DFT results

formula  symmetry  functional  result  measured
Ir3Co4Rh  P4mm, tetragonal  PBEsol+DMFT  electronic specific heat coefficient 86.56 mJ/(mol K²)  -
La8MgCu2  C2/m, monoclinic  r²SCAN  energy above the hull (EAH) 29 meV per atom; cohesive energy of the solid 3.79 eV atom⁻¹; DOS at E_F 0.97 per eV per atom; bare linear specific-heat coefficient γ_b 25.2 mJ/(mol K²); crystal density 6.07 g cm⁻³  -
rhombohedral samarium iron nitride (Sm2Fe17N3)  -  r²SCAN  energy above the hull (EAH) 98 meV per atom; DOS at E_F 0.39 per eV per atom; bare linear specific-heat coefficient γ_b 20.2 mJ/(mol K²); crystal density 7.71 g cm⁻³; net magnetic moment excluding 4f moments 44.59 μB per formula unit  density 7680 kg/m³ (rhombohedral, Th2Zn17 type)
Y3TaO7  P-1, triclinic  r²SCAN  entropy of lattice vibrations at 50 K 14 J/(mol K); entropy of lattice vibrations at 100 K 55 J/(mol K); entropy of lattice vibrations at 200 K 147 J/(mol K); entropy of lattice vibrations at 298 K 226 J/(mol K); entropy of lattice vibrations at 600 K 393 J/(mol K); entropy of lattice vibrations at 1000 K 527 J/(mol K)  -
Mg14ZnNiO16  P4/mmm, tetragonal  r²SCAN+U  entropy of lattice vibrations at 50 K 6 J/(mol K); entropy of lattice vibrations at 100 K 51 J/(mol K); entropy of lattice vibrations at 200 K 250 J/(mol K); entropy of lattice vibrations at 298 K 458 J/(mol K); entropy of lattice vibrations at 600 K 931 J/(mol K); entropy of lattice vibrations at 1000 K 1322 J/(mol K)  -
VMnFeGa  P4222  PBEsol+DMFT  electronic specific heat coefficient 19.576 mJ/(mol K²)  -
L21 Fe2TiAl  -  r²SCAN  energy above the hull (EAH) 40 meV per atom; DOS at E_F 0.57 per eV per atom; bare linear specific-heat coefficient γ_b 5.40 mJ/(mol K²); crystal density 6.26 g cm⁻³  -
LaMgNi2Ge2  P-3m1, trigonal  a learned potential, harmonic, on a structure that the potential relaxed and DFT didn't  upper-to-lower edge frequency ratio of the lowest phonon band gap (machine-learning potential, 1 if no gap) 1.15; MLIP zero-point energy E_ZPE 30.9 meV per atom; MLIP vibrational entropy S_vib at 298 K 203.4 J/(mol K)  -